First-principles data

r²SCAN predicts that SmEuCuS3 [Pnma] (remark: 4f levels left out) has a calculated E<sub>g</sub> (direct) of 0.13 eV.

r2SCAN+rVV10 gives Ru<sub>2</sub>BeGe [P4/mmm] a shear elastic modulus of 112 GPa and a Young's modulus of elasticity of 291 GPa.

r²SCAN predicts that Co₂NiPtN [No. 123] has a local magnetic moment on Co of 1.77 μB, a local magnetic moment on Ni of 0.54 μB, a local magnetic moment on Pt of 0.30 μB and a local magnetic moment on N of 0.11 μB.

PET-OMat-S (machine-learned potential) predicts that a neutral Si vacancy (next to 2 Ge and 2 Sn) in Sn2SiGe3 [P1] (24-atom cell, from the pure elements) has a defect formation energy of 1.37 eV.